Computed values

Al₂S₃ (aluminium sulfide) (C2/m) was studied in rVV10, where its conventional cell volume equals 454.4 Å³ and its number of atoms in the cell equals 20.